DFT results

At the r²SCAN with spin–orbit coupling level, electron transport in yttrium pentaphosphide (P21/m) (remark: The undoped crystal's own electrons and holes change the coefficient by 10 μV/K or more up to 10¹⁹ per cm³ at 600 K and up to 10¹⁹ at 900 K, and the second set's often at heavier doping and lower temperature too. Those values hang on the gap, and on giving electrons and holes the same relaxation time. r2SCAN usually makes a gap too narrow. HSE06 gives these bands a gap of 0.70 eV) shows a peak τ-scaled power factor σS²/τ at room temperature of 3.8 ×10¹⁰ W/(m K² s), a peak τ-scaled power factor σS²/τ at 600 K of 11 ×10¹⁰ W/(m K² s) and a peak τ-scaled power factor σS²/τ at 900 K of 21 ×10¹⁰ W/(m K² s).

According to r²SCAN with HSE06 band edges, the point defect V_Nb in indium niobate (C2/m) has an unpaired electron count at charge +1 of 0.00, an unpaired electron count at charge 0 of 1, an unpaired electron count at charge -1 of 2, an unpaired electron count at charge -2 of 1 and an unpaired electron count at charge -3 of 0.00.

According to r²SCAN+rVV10, HgCd2Te2Se (Cmc21) has an average volume per atom of 32.6 Å^3/atom.

According to r2SCAN meta-GGA, NbW5 (Cmmm) has a bulk modulus B0 of 294 GPa.

At the PET-OMat-S (machine-learned potential) level, Na2HgSnCl6 (R3) shows an E_f of -1.36 eV atom⁻¹.

At the r²SCAN shifted to the HSE06 gap level, SrAcScO4 (I4mm) shows a direct optical absorption onset E_onset at 1 μm⁻¹ of 5.52 eV, a calculated absorption onset energy minus bandgap of 0.62 eV, a direct optical absorption onset E_onset at 10 μm⁻¹ of 6.17 eV, an α at 589 nm (direct transitions only) of 0.00 per μm and an ideal solar cell efficiency η (thickness L = 0.5 μm, direct absorption) of 0.0 %.

According to HSE06 hybrid DFT, Al interstitial migration in β-silicon nitride (P63/m) (+1 charge state) has an energy barrier for migration along [0 0 1] of 0.41 eV.

According to HSE06 hybrid DFT, La2ScSn2 (Immm) (remark: without LO-TO splitting) has a highest optical phonon frequency at Γ of 239 1/cm.

At the r2SCAN meta-GGA level, Tb2CuGe4O12 (P-1) (at 600 K) shows an upper cut-off frequency enclosing 50% of the integrated spectral thermal conductivity κ(ω) for 100 nm grains of 57 1/cm and an upper cut-off frequency enclosing 90% of the integrated spectral thermal conductivity κ(ω) for 100 nm grains of 256 1/cm.

At the DFT-LDA level, AlHf4N4 (I4/m) (at 16 GPa) shows an electronic DOS in a window of about ±0.2 eV centered on the Fermi energy of 0.391 states/eV per atom.

At the HSE06 hybrid DFT level, a chemically disordered alloy of Zn0.5Cd0.5Te (P63mc) shows a calculated bandgap energy of 1.89 eV.

At the r2SCAN meta-GGA level, Ta2NiP (P21/m) shows an average interband ε₂ between 800 and 2500 nm of 29.

At the r²SCAN+rVV10 level, GeBr2 (P21/c) shows a shear elastic modulus of 8.1 GPa, an E-modulus of 20.3 GPa, a Poisson's ratio ν of 0.26, a calculated density of 4.32 g cm⁻³, a B of 13.5 GPa and a universal anisotropic index of 0.66.

At the r2SCAN meta-GGA level, SrIr3Cu2 (P6/mmm) shows a Drude plasma frequency of 3.35 eV, an RMS Fermi velocity of 3.34 ×10⁵ m/s, a ρ0 × λ of 16.1 ×10⁻¹⁶ Ω m², a plasma frequency along the direction where it is lowest of 2.06 eV, a maximum Drude plasma frequency of 3.84 eV and a ρ0λ along the best axis of 12.5 ×10⁻¹⁶ Ω m².

At the r²SCAN with HSE06 band edges level, the point defect Zr_Sc in Sc3Ga5O12 (Ia-3d) (remark: further charges may be stable) shows an E_ZPL (hole capture, initial charge 0) of 4.64 eV, a relaxation energy for hole capture in charge state 0 of 0.80 eV, an average phonon energy ⟨ħω⟩ for hole trapping at a defect of charge 0 of 69 meV, a Huang–Rhys factor (lower bound) for hole capture in the 0 charge state of 11.6, a classical barrier for nonradiative hole capture in charge state 0 of 4.58 eV and a peak emission energy Eem for hole capture at charge 0 (if radiative) of 3.84 eV.

According to r²SCAN+rVV10, Sr2EuI6 (C2/m) has a m*h,b of 14 m_0.

At the r2SCAN meta-GGA level, RuIrSi2 (Cm) shows a reflectance dip wavelength of 590 nm and a dip reflectance of 42 %.

At the r²SCAN+rVV10 with HSE06 band edges level, F-43m AlP(100) deposited on I-4 ZnGa2Se4(100) shows a valence band offset Ev(AlP) − Ev(ZnGa2Se4) of -0.35 eV and a conduction band offset Ec(AlP) − Ec(ZnGa2Se4) of -0.51 eV.

According to r²SCAN+rVV10, LiBeBr3 (P21/m) has an in-plane me* of 0.40 m_0, a conduction-band density-of-states effective mass of 0.66 m_0, a 300 K effective density of conduction-band states NC of 1.3e+19 per cm³, a ΔE to next CB of 0.01 eV, a valence-band hole effective mass of 1.5 m_0 and an in-plane hole effective mass m*h,∥ of 1.0 m_0.

At the r²SCAN+rVV10 level, CuOsBr6 (C2/m) shows a closest Cu–Br contact distance of 2.42 Å and a closest Os–Br contact distance of 2.43 Å.

At the r²SCAN+U level, lanthanum chromate(V) (P21/c) shows an average volume per atom of 13.7 Å^3/atom.

According to r2SCAN meta-GGA, CrCo4Ni (P4/mmm) has a d ln μ/d ln V of the magnetic moment μ of 0.71 and a B of 216 GPa.

According to r2SCAN meta-GGA, Sc3Ti2Zn3 (Immm) has a maximum integrated spin magnetization within an atomic sphere of 0.65 μB.

At the r2SCAN meta-GGA level, Cs2RuTe3O12 (R-3m) shows a conduction-band density-of-states effective mass of 6.7 m_0, a 300 K effective density of conduction-band states NC of 4.4e+20 per cm³, an E(next same-spin CB) − E(lowest CB) of 0.03 eV, a valence-band hole effective mass of 8.2 m_0, a density of states effective mass of holes of 11 m_0 and a Nv at room temperature of 8.6e+20 per cm³.